Simulation summary

- ZnPd2PtO6 (Cmmm, #65): r2SCAN + spin-orbit coupling (remark: The undoped crystal's own electrons and holes change the coefficient by 10 μV/K or more up to 10²⁰ per cm³ at 300 K, up to 10²¹ at 600 K and up to 10²¹ at 900 K, and the second set's often at heavier doping and lower temperature too. Those values hang on the overlap, and on giving electrons and holes the same relaxation time. r2SCAN can close a real gap) c-axis electrical conductivity per relaxation time σ/τ of the undoped material at room temperature 8.4 ×10¹⁸ per Ω m s, c-axis electrical conductivity per relaxation time σ/τ of the undoped material at 600 K 30 ×10¹⁸ per Ω m s, c-axis electrical conductivity per relaxation time σ/τ of the undoped material at 900 K 57 ×10¹⁸ per Ω m s
- In5S5Br (Pmn21, #31): r2SCAN + spin-orbit coupling a-axis electrical conductivity per relaxation time σ/τ of the undoped material at 900 K 0.0029 ×10¹⁸ per Ω m s, intrinsic σ/τ along b at 900 K 0.00082 ×10¹⁸ per Ω m s, c-axis electrical conductivity per relaxation time σ/τ of the undoped material at 900 K 0.0019 ×10¹⁸ per Ω m s
- Pd5GaAs (P4/mmm, #123): r2SCAN + spin-orbit coupling (remark: The undoped crystal's own electrons and holes change the coefficient by 10 μV/K or more up to 10²⁰ per cm³ at 300 K, up to 10²¹ at 600 K and up to 10²¹ at 900 K, and the second set's often at heavier doping and lower temperature too. Those values hang on the overlap, and on giving electrons and holes the same relaxation time. r2SCAN can close a real gap) intrinsic σ/τ at room temperature 190 ×10¹⁸ per Ω m s, intrinsic σ/τ at 600 K 200 ×10¹⁸ per Ω m s, intrinsic σ/τ at 900 K 200 ×10¹⁸ per Ω m s
- AgCu2PSe4 (I-42m, #121): HSE06 + spin-orbit coupling a-axis electrical conductivity per relaxation time σ/τ of the undoped material at 600 K 2.1e-05 ×10¹⁸ per Ω m s, a-axis electrical conductivity per relaxation time σ/τ of the undoped material at 900 K 0.0026 ×10¹⁸ per Ω m s, c-axis electrical conductivity per relaxation time σ/τ of the undoped material at 600 K 2.4e-05 ×10¹⁸ per Ω m s, c-axis electrical conductivity per relaxation time σ/τ of the undoped material at 900 K 0.0025 ×10¹⁸ per Ω m s
- CdZnSeS (P3m1): HSE06 + spin-orbit coupling intrinsic σ/τ at 900 K 0.00032 ×10¹⁸ per Ω m s
- Bi5CuS8 (C2, #5): r2SCAN + spin-orbit coupling (remark: The undoped crystal's own electrons and holes change the coefficient by 10 μV/K or more up to 10²⁰ per cm³ at 300 K, up to 10²⁰ at 600 K and up to 10²¹ at 900 K, and the second set's often at heavier doping and lower temperature too. Those values, of which some even have their sign reversed, hang on the overlap, and on giving electrons and holes the same relaxation time. r2SCAN can close a real gap. HSE06 gives these bands a gap of 0.32 eV) intrinsic σ/τ at room temperature 2.1 ×10¹⁸ per Ω m s, intrinsic σ/τ at 600 K 4.9 ×10¹⁸ per Ω m s, intrinsic σ/τ at 900 K 7.7 ×10¹⁸ per Ω m s
- Sr2SnSe3 (Immm, #71): r2SCAN + spin-orbit coupling a-axis electrical conductivity per relaxation time σ/τ of the undoped material at 900 K 0.00025 ×10¹⁸ per Ω m s, intrinsic σ/τ along b at 900 K 0.0099 ×10¹⁸ per Ω m s, c-axis electrical conductivity per relaxation time σ/τ of the undoped material at 900 K 8e-05 ×10¹⁸ per Ω m s
- Ca3BiP (Pnma, #62): r2SCAN + spin-orbit coupling (remark: The undoped crystal's own electrons and holes change the coefficient by 10 μV/K or more up to 10¹⁸ per cm³ at 900 K, and the second set's often at heavier doping and lower temperature too. Those values hang on the gap, and on giving electrons and holes the same relaxation time. r2SCAN usually makes a gap too narrow) intrinsic σ/τ at 600 K 6.1e-05 ×10¹⁸ per Ω m s, intrinsic σ/τ at 900 K 0.0046 ×10¹⁸ per Ω m s
- GaAl4Sb5 (Imm2, #44): HSE06 + spin-orbit coupling intrinsic σ/τ at 900 K 0.0019 ×10¹⁸ per Ω m s
- I-Cu2WS4: r2SCAN + spin-orbit coupling a-axis electrical conductivity per relaxation time σ/τ of the undoped material at 900 K 0.00071 ×10¹⁸ per Ω m s, c-axis electrical conductivity per relaxation time σ/τ of the undoped material at 900 K 0.00027 ×10¹⁸ per Ω m s
- HgAs2 (P-3m1, #164): HSE06 + spin-orbit coupling intrinsic σ/τ at room temperature 0.023 ×10¹⁸ per Ω m s, intrinsic σ/τ at 600 K 0.79 ×10¹⁸ per Ω m s, intrinsic σ/τ at 900 K 3.3 ×10¹⁸ per Ω m s
- Ga5P3Se3 (Pmm2, #25): HSE06 + spin-orbit coupling intrinsic σ/τ at 900 K 0.00036 ×10¹⁸ per Ω m s